Computed values

Pt₅GeP (P4/mmm) by r2SCAN (remark: elastically unstable) → elastic constant C11 285 GPa, elastic constant C12 237 GPa, elastic constant C13 158 GPa, elastic constant C33 300 GPa, elastic constant C44 -2.3 GPa, elastic constant C66 126 GPa
Zn₂Pd₂La₃Si₄ (Immm) by r2SCAN → elastic constant C44 51.6 GPa, elastic constant C55 45.4 GPa, elastic constant C66 46.4 GPa
Ga₃Sc₅Y (P6₃/mcm) by r2SCAN → elastic constant C11 132 GPa, elastic constant C12 69.1 GPa, elastic constant C13 34.2 GPa, elastic constant C33 120 GPa, elastic constant C44 56.9 GPa
BaCrO4 (P21/c) by r2SCAN → elastic constant C44 19.1 GPa, elastic constant C55 14.5 GPa, elastic constant C66 17.2 GPa, elastic constant C15 -0.7 GPa, elastic constant C25 -5.2 GPa, elastic constant C35 -6.5 GPa
SnPt₆Ba₂P (C2/m) by r2SCAN → elastic constant C46 -12.0 GPa
InMgLa₂N (P4/mmm) by r2SCAN → elastic constant C11 143 GPa, elastic constant C12 27.8 GPa, elastic constant C13 52.3 GPa, elastic constant C33 91.6 GPa, elastic constant C44 62.3 GPa, elastic constant C66 35.1 GPa
Al₃Ag₂NiZrSc₂ (Amm2) by r2SCAN → elastic constant C11 144 GPa, elastic constant C12 90.7 GPa, elastic constant C13 92.1 GPa, elastic constant C22 164 GPa, elastic constant C23 72.0 GPa, elastic constant C33 163 GPa
Y₄SiAsS₂ (P2/m) by r2SCAN → elastic constant C46 16.9 GPa